r²SCAN predicts that the (010) surface of Mn6N [C2/m] (ending in 2 Mn over 2 Mn) has a work function Φ of 3.6 eV.

r²SCAN predicts that LaNiSi [I4₁md, tetragonal] has an electron-phonon resistivity at 300 K of 110 μΩ-cm.

r²SCAN gives Y₃Pt₄Al₂ [C2/m, monoclinic] an electron occupation of the 4d subshell per yttrium atom of 1.9, an occupied Y 4d band centre relative to EF of -2.75 eV, an electron occupation of the 5d subshell per platinum atom of 9.0, an occupied Pt 5d band centre relative to EF of -3.77 eV, an electron occupation of the 3p subshell per aluminum atom of 2.3 and an occupied Al 3p band centre relative to EF of -3.37 eV.

r2SCAN+U+rVV10 shifted to the HSE06 gap gives CsMnTiBr₆ [C2, monoclinic] a calculated absorption onset relative to the band gap of 0.27 eV, a direct-transition absorption onset at α = 10 × 10⁴ cm⁻¹ of 4.04 eV, an absorption coefficient at 589 nm from direct transitions of 0.00 per μm and an ideal PCE at 0.5 μm absorber thickness (direct transitions only) of 3.6 %.

HSE06 + spin-orbit coupling gives the Ga₀.₅Al₀.₅Sb–InAs heterointerface on a (001) InAs substrate a conduction band offset of InAs with respect to Ga0.5Al0.5Sb of -1.287 eV, a valence band offset of Ga0.5Al0.5Sb with respect to InAs of 0.409 eV, a calculated band gap of Ga0.5Al0.5Sb of 1.177 eV and a calculated band gap of InAs of 0.300 eV.

r2SCAN+rVV10 with HSE06 band edges predicts that monoclinic As₂Te₃(001) contacted by cubic FeCo(110) (remark: this method failed a lab check: a barrier's change between two metals on one substrate) has a Schottky barrier to the conduction band of 0.01 eV and a Schottky barrier to the valence band of 0.66 eV.

r²SCAN gives ZrCo6As4 [P-6m2] a worst-axis ρ0λ of 74.0 ×10⁻¹⁶ Ω m².

r²SCAN predicts that Ce₂PuTaN₆ [P2₁/c, monoclinic] has an energy above the convex hull of 66 meV/atom, an atomization energy per atom of 6.20 eV atom⁻¹, a D_calc of 9.69 g/cm³ and a ΔHf (incl. SOC) of -1.454 eV atom⁻¹.

r2SCAN+rVV10 predicts that P2/c ScTaO4(010) on C2/m ZnV2O6(001) has a work of separation W_sep of 1.13 J/m^2, a minimum atom–atom distance between film and substrate of 1.84 angstrom and an interface dipole of -0.242 eV.

r²SCAN gives CsMn(CN)₃ [Fm-3m, cubic] (absolute temperature 600 K) a 50% thermal conductivity accumulation frequency at 100 nm grain size of 120 cm^-1.

GGA-PBEsol predicts that CaMgCu₂As₂ [P-3m1, trigonal] (lattice fixed to that of CaMgCu₂P₂) has a DOS within ~0.2 eV of EF of 0.085 states/eV per atom.

GGA-PBEsol gives KPbTa₂O₆ [Fm-3m, cubic] a DOS within ~0.2 eV of EF of 0.247 states/eV per atom.